First-principles data

Ti3O (R-3c), on the lattice of Zr3O / PET-MAD-S 1.6 (machine-learned potential) / lowest ω_opt(Γ) (< 0 if imaginary) 81.53 cm⁻¹
VBSe₃ (R3̄, rhombohedral), absolute temperature 600 K / r2SCAN+rVV10 / heat-carrier mean free path (median) 18 nm / median phonon group velocity (heat-carrying modes) 2.6 km/s / median τph (heat carriers) 5.6 ps